We ran DFT-r2SCAN on Ta2Co3Au2 in R-3m and found that its reflectivity at 450 nm is 49 %, its reflectivity at 550 nm is 50 %, its reflectivity at 633 nm is 56 % and its reflectivity at 650 nm is 56 %.

When Bi2InTe4 in R-3m is calculated with r²SCAN+rVV10, the reflectivity at 450 nm is 65 %, the reflectivity at 550 nm is 54 %, the reflectivity at 633 nm is 53 % and the reflectivity at 650 nm is 53 %.

When LaPd₄Cu in No. 65 is calculated with DFT-r2SCAN, the reflectivity at 450 nm is 58 %, the reflectivity at 550 nm is 59 %, the reflectivity at 633 nm is 58 % and the reflectivity at 650 nm is 58 %.

When La4SnBi2Se in P2/m is calculated with r²SCAN+rVV10, the reflectivity at 450 nm is 36 %, the reflectivity at 550 nm is 35 %, the reflectivity at 633 nm is 34 % and the reflectivity at 650 nm is 34 %.

When TiNbMo₄ in No. 65 is calculated with DFT-r2SCAN, the reflectivity at 450 nm is 60 %, the reflectivity at 550 nm is 58 %, the reflectivity at 633 nm is 59 % and the reflectivity at 650 nm is 60 %.

When HfTi3C2As2 in P3m1 is calculated with DFT-r2SCAN, the reflectivity at 450 nm is 45 %, the reflectivity at 550 nm is 45 %, the reflectivity at 633 nm is 46 % and the reflectivity at 650 nm is 46 %.

When Sc₆Pt₅Ge in No. 10 is calculated with DFT-r2SCAN, the reflectivity at 450 nm is 28 %, the reflectivity at 550 nm is 42 %, the reflectivity at 633 nm is 56 % and the reflectivity at 650 nm is 58 %.

When YCuSn in No. 194 is calculated with DFT-r2SCAN, the reflectivity at 450 nm is 34 %, the reflectivity at 550 nm is 46 %, the reflectivity at 633 nm is 59 % and the reflectivity at 650 nm is 61 %.

When Zr₈O₃N in No. 12 is calculated with DFT-r2SCAN, the reflectivity at 450 nm is 46 %, the reflectivity at 550 nm is 50 %, the reflectivity at 633 nm is 52 % and the reflectivity at 650 nm is 53 %.

We ran r²SCAN+rVV10 on YbGa₂Se₄ in No. 66 and found that its reflectivity at 450 nm is 26 %, its reflectivity at 550 nm is 24 %, its reflectivity at 633 nm is 23 % and its reflectivity at 650 nm is 23 %.

When La₃Pd₂Zn₂Si₄ in No. 71 is calculated with DFT-r2SCAN, the reflectivity at 450 nm is 44 %, the reflectivity at 550 nm is 46 %, the reflectivity at 633 nm is 46 % and the reflectivity at 650 nm is 46 %.

When Au₄Zn in No. 87 is calculated with DFT-r2SCAN, the reflectivity at 450 nm is 42 %, the reflectivity at 550 nm is 75 %, the reflectivity at 633 nm is 90 % and the reflectivity at 650 nm is 91 %.

When Sc₅MgPd₆ in No. 71 is calculated with DFT-r2SCAN, the reflectivity at 450 nm is 30 %, the reflectivity at 550 nm is 38 %, the reflectivity at 633 nm is 58 % and the reflectivity at 650 nm is 63 %.

When ScFeRhIr in F-43m is calculated with DFT-r2SCAN, the reflectivity at 450 nm is 55 %, the reflectivity at 550 nm is 54 %, the reflectivity at 633 nm is 57 % and the reflectivity at 650 nm is 58 %.

We ran DFT-r2SCAN on MgRh₂Ga in No. 225 and found that its reflectivity at 450 nm is 44 %, its reflectivity at 550 nm is 49 %, its reflectivity at 633 nm is 51 % and its reflectivity at 650 nm is 52 %.

When YbMo₂Al₄ in No. 139 is calculated with DFT-r2SCAN, the reflectivity at 450 nm is 44 %, the reflectivity at 550 nm is 50 %, the reflectivity at 633 nm is 49 % and the reflectivity at 650 nm is 49 %.

When Hf₄Al₁₁Si in No. 47 is calculated with DFT-r2SCAN, the reflectivity at 450 nm is 57 %, the reflectivity at 550 nm is 59 %, the reflectivity at 633 nm is 61 % and the reflectivity at 650 nm is 61 %.

When Sc₃Pd₄In in No. 166 is calculated with DFT-r2SCAN, the reflectivity at 450 nm is 27 %, the reflectivity at 550 nm is 35 %, the reflectivity at 633 nm is 52 % and the reflectivity at 650 nm is 56 %.

When ScB4 in P4/mbm is calculated with DFT-r2SCAN, the reflectivity at 450 nm is 35 %, the reflectivity at 550 nm is 42 %, the reflectivity at 633 nm is 37 % and the reflectivity at 650 nm is 38 %.

We ran DFT-r2SCAN on Zn5Ga2Al12 in Immm and found that its reflectivity at 450 nm is 87 %, its reflectivity at 550 nm is 84 %, its reflectivity at 633 nm is 78 % and its reflectivity at 650 nm is 77 %.

We ran DFT-r2SCAN on CaCuGa₅ in No. 123 and found that its reflectivity at 450 nm is 75 %, its reflectivity at 550 nm is 76 %, its reflectivity at 633 nm is 74 % and its reflectivity at 650 nm is 73 %.

When Sc₂ZrRu₅B₂ in No. 127 is calculated with DFT-r2SCAN, the reflectivity at 450 nm is 49 %, the reflectivity at 550 nm is 45 %, the reflectivity at 633 nm is 41 % and the reflectivity at 650 nm is 42 %.

When BaAu₄Ge₃ in No. 123 is calculated with DFT-r2SCAN, the reflectivity at 450 nm is 55 %, the reflectivity at 550 nm is 52 %, the reflectivity at 633 nm is 55 % and the reflectivity at 650 nm is 55 %.

When Nb₁₂Bi₃Sb in No. 47 is calculated with DFT-r2SCAN, the reflectivity at 450 nm is 55 %, the reflectivity at 550 nm is 59 %, the reflectivity at 633 nm is 57 % and the reflectivity at 650 nm is 57 %.

When PdAsS in No. 29 is calculated with DFT-r2SCAN, the reflectivity at 450 nm is 42 %, the reflectivity at 550 nm is 44 %, the reflectivity at 633 nm is 50 % and the reflectivity at 650 nm is 50 %.

When VZnGa in No. 129 is calculated with DFT-r2SCAN, the reflectivity at 450 nm is 66 %, the reflectivity at 550 nm is 61 %, the reflectivity at 633 nm is 59 % and the reflectivity at 650 nm is 60 %.

We ran r²SCAN+U+rVV10 on K₂CoBr₆ in No. 166 and found that its reflectivity at 450 nm is 15 %, its reflectivity at 550 nm is 7 %, its reflectivity at 633 nm is 4 % and its reflectivity at 650 nm is 3 %.

When Eu₂O₂Te in No. 139 is calculated with DFT-r2SCAN, the reflectivity at 450 nm is 13 %, the reflectivity at 550 nm is 8 %, the reflectivity at 633 nm is 7 % and the reflectivity at 650 nm is 12 %.

We ran DFT-r2SCAN on Ca₄IrGa₁₂ in No. 229 and found that its reflectivity at 450 nm is 63 %, its reflectivity at 550 nm is 61 %, its reflectivity at 633 nm is 65 % and its reflectivity at 650 nm is 67 %.

We ran DFT-r2SCAN on La₃Au₄In₂ in No. 12 and found that its reflectivity at 450 nm is 45 %, its reflectivity at 550 nm is 54 %, its reflectivity at 633 nm is 58 % and its reflectivity at 650 nm is 58 %.

When Y₃Mg₂Pt₃In in No. 38 is calculated with DFT-r2SCAN, the reflectivity at 450 nm is 48 %, the reflectivity at 550 nm is 53 %, the reflectivity at 633 nm is 50 % and the reflectivity at 650 nm is 50 %.

When ordered AuGa₀.₅Al₁.₅ in No. 115 is calculated with DFT-r2SCAN, the reflectivity at 450 nm is 47 %, the reflectivity at 550 nm is 27 %, the reflectivity at 633 nm is 58 % and the reflectivity at 650 nm is 64 %.